When Zr6In2N (Fm-3m) is calculated with r²SCAN, the formation energy per atom is -0.6 eV per atom.